* Dy2PtAl6Si4 (R-3m): r²SCAN (remark: 4f levels left out) energy above the ground-state hull 0.0 meV atom⁻¹, density of states at the Fermi energy 0.21 per eV per atom, unrenormalized Sommerfeld coefficient γ0 6.5 mJ/(mol K²), theoretical density 5.24 g/cm³, ΔHf (incl. SOC) -0.575 eV per atom
* SrB2C2 (I4/mcm): PET-OMAD-S (machine-learned potential) S(298.15 K) 64.10 J/(mol K)
* LaRuPd2Ga4 (R-3m): r²SCAN energy above the ground-state hull 77 meV atom⁻¹, crystal binding energy relative to isolated atoms 4.37 eV per atom, density of states at the Fermi energy 0.42 per eV per atom, unrenormalized Sommerfeld coefficient γ0 8.00 mJ/(mol K²), theoretical density 8.55 g/cm³
* AgIn with 2 of 10 Ag atoms replaced by Ni: r²SCAN (remark: it fails the test of stability) volumetric change from elements to compound -5.72 %, formation enthalpy -0.0038 eV/atom, energy above the convex hull of competing phases 0.0923 eV/atom